DFT results

* rhombohedral AlTa₃P₆O₂₄ (space group R3): DFT-r2SCAN square of the largest thickness-shear coupling factor k 0.2 %, maximum e31,f of a clamped film 0.14 C/m², maximum energy harvesting figure of merit 0.24 GPa
* orthorhombic Mg₃(BO₃)₂ (trimagnesium diborate) (space group Pnnm), Ge-on-B substitution: r²SCAN with HSE06 band edges FWHM at 300 K of the luminescence from hole capture by a centre of charge -1 0.96 eV
* TaW5 (space group C2/m): DFT-HSE06 formation energy from the elements -0.08 eV/atom
* monoclinic Al₂Sc₂GaN₅ (space group C2/m): DFT-PBEsol harmonic mean of the directional hole effective masses 0.480 m_e
* MnNi2Cu (space group P4/mmm): DFT-r2SCAN reflectance (λ = 450 nm) 60 %, reflectance (λ = 550 nm) 62 %, reflectance (λ = 633 nm) 64 %, reflectance (λ = 650 nm) 63 %
* monoclinic MgCaK₂Br₆ (space group P2₁/c): r²SCAN+rVV10 3p orbital population per K atom (occupied states) 6.0, occupied K 3p band center relative to the valence band maximum -11.53 eV, 4p orbital population per Br atom (occupied states) 5.8, occupied Br 4p band center relative to the valence band maximum -0.98 eV
* CuAu-ordered AlGaN₂, N-site vacancy: r²SCAN with HSE06 band edges unpaired-spin count for q = +3 0.00, unpaired-spin count for q = +2 1, unpaired-spin count for q = +1 0.00, unpaired-spin count for q = 0 1, unpaired-spin count for q = -1 0.00
* Tl2HgSnTe4 (space group I-42m), electrons: r²SCAN+SOC (remark: The undoped crystal's own electrons and holes change the coefficient by 10 μV/K or more up to 10¹⁸ per cm³ at 300 K, up to 10¹⁹ at 600 K and up to 10¹⁹ at 900 K, and the second set's often at heavier doping and lower temperature too. Those values hang on the gap, and on giving electrons and holes the same relaxation time. r2SCAN usually makes a gap too narrow. HSE06 gives these bands a gap of 0.38 eV) (PF/τ)_max (300 K, abs(S) ≥ 100 μV/K) 6.2 ×10¹⁰ W/(m K² s), (PF/τ)_max (600 K, abs(S) ≥ 100 μV/K) 20 ×10¹⁰ W/(m K² s)
* trigonal Li₂ErLaSi₂ (space group P3̄m1): PET-OMat-S (machine-learned potential) bulk modulus K 60 GPa
* amorphous Si–N–O (36.4 at.% Si, 18.2 at.% N and 45.5 at.% O), F interstitial defect, avg. over sites, EF = 0 at the VBM, F₂ molecule reference: DFT-HSE06 (remark: this method failed its lab check in oxides; a learned potential made the glass; HSE06 spreads holes too much in silica; the carrier often lies away from the defect) formation energy of the defect with charge 0 -1.41 eV
* orthorhombic Au₂Cu₃La₃ (space group Cmcm): DFT-r2SCAN average QTAIM charge of La 1.46 e, average QTAIM charge of Cu -0.61 e, average QTAIM charge of Au -1.27 e
* SiO2 (space group P21/c), -2.25% biaxial strain in the (100) plane: TASK harmonic mean of the directional hole effective masses 2.496 m_e
* RbGdBeF6 (space group P21/m): DFT-r2SCAN volume 14.1 Å³ per atom
* tetragonal PdNiZrSi₂ (space group I4̄m2): SevenNet-0 (machine-learned potential) volume 15.0 Å³ per atom
* monoclinic BiTaO₄ (bismuth orthotantalate) (space group Cm): DFT-r2SCAN minimum tantalum–oxygen bond distance d_min 1.84 Å, minimum bismuth–oxygen bond distance d_min 2.12 Å
* cubic AlRu₂Sc (space group Fm3̄m), (3 1 1) facet: DFT-r2SCAN E_surf 2.08 J/m2
* rhombohedral CaB₂HfO₆ (space group R3̄c), ε_biax = -1.2% in the (0001) plane: SevenNet-0 (machine-learned potential) volume 11.4 Å³ per atom
* tetragonal RuCrTa₂ (space group P4/mmm): DFT-r2SCAN volume 15.1 Å³ per atom
* spinel trinickel tetrasulfide: DFT-r2SCAN net magnetic moment μ 0.04 μ_B/atom
* wurtzite-derived Zn₂PN₃: DFT-r2SCAN phonon-induced slope of Eg(T) at 300 K without thermal expansion -0.37 meV/K, constant-volume zero-point band-gap renormalisation -270 meV, fixed-lattice el-ph ΔEg(300 K) including ZPR -329 meV
* triclinic BaFe₂P₄O₁₄ (space group P1̄), (0 0 1) facet, terminated by O over PO, from the bulk band edges: r²SCAN+U surface electron affinity χ 6.97 eV
* tetragonal Ga₂Y₄Te (space group I4̄2d): DFT-r2SCAN electric field gradient (EFG) Vzz at yttrium nuclei -3.67 ×10²¹ V/m², asymmetry parameter of the electric field gradient at Y 0.21, electric field gradient (EFG) Vzz at gallium nuclei -3.75 ×10²¹ V/m², asymmetry parameter of the electric field gradient at Ga 0.60, absolute value of the nuclear quadrupole coupling constant of gallium 15.5 MHz, highest Ga NQR frequency 8.20 MHz
* Sc3Am(BO3)4 (space group C2): DFT-r2SCAN effective mass of holes in the [101̄] direction 48 m_e
* monoclinic AlZn₂Cu₆ (space group C2/m): DFT-r2SCAN interband ε2 at 3 eV 11, interband ε2 at 5 eV 6.5
* tetragonal NdTeCl (space group P4/nmm), absolute temperature 600 K: r²SCAN+rVV10 heat-carrier mean free path (median) 5.9 nm, median phonon group velocity (heat-carrying modes) 2.3 km/s, median τ of heat-carrying phonons 3.1 ps
* monoclinic GdN₃O₉ (space group P2₁/c): r²SCAN+rVV10 electron effective mass at 2° from the c axis 3.9 m_e, me* along b 4.1 m_e, electron effective mass at 2° from the normal to the bc plane 16 m_e
* SrGa2GeSiO8 (space group C2/c): DFT-r2SCAN net magnetic moment μ 0.00 μ_B/atom
* rhombohedral Cu₄BaAs₂ (space group R3̄m): r²SCAN+SOC (remark: The undoped crystal's own electrons and holes change the coefficient by 10 μV/K or more up to 10²¹ per cm³ at 300 K, up to 10²¹ at 600 K and up to 10²¹ at 900 K, and the second set's often at heavier doping and lower temperature too. Those values, of which some even have their sign reversed, hang on the overlap, and on giving electrons and holes the same relaxation time. r2SCAN can close a real gap) undoped thermopower S at 300 K with relaxation time inversely proportional to the DOS -16 μV K⁻¹, undoped thermopower S at 600 K with relaxation time inversely proportional to the DOS -12 μV K⁻¹, undoped thermopower S at 900 K with relaxation time inversely proportional to the DOS -12 μV K⁻¹
* orthorhombic InGa₃Ba (space group Fmm2): PET-OMat-S (machine-learned potential) volume 25.5 Å³ per atom
* tetragonal SnHg₂SiP₄ (space group I4̄), hole transport: HSE06+SOC Seebeck coefficient at 900 K and a carrier concentration of 1e+18 cm⁻³ 700 μV K⁻¹, Seebeck coefficient at 900 K and a carrier concentration of 1e+19 cm⁻³ 505 μV K⁻¹, Seebeck coefficient at 900 K and a carrier concentration of 1e+20 cm⁻³ 311 μV K⁻¹, Seebeck coefficient at 900 K and a carrier concentration of 1e+21 cm⁻³ 139 μV K⁻¹
* wurtz-kesterite ZnAg₂SiS₄, Zn on the Si site, in the growth regime where the defect forms most readily: r²SCAN with HSE06 band edges formation energy in the 0 charge state with the Fermi level at the valence band maximum 2.26 eV, formation energy in the -2 charge state with the Fermi level at the valence band maximum 4.07 eV
* monoclinic LaTaO4 (space group P21/c), Cl on O's site, site 4e at 0.45 0.08 0.79, in the growth that favours it most: r²SCAN with HSE06 band edges (remark: further charges may be stable) defect formation energy with EF halfway between the VBM and CBM 0.35 eV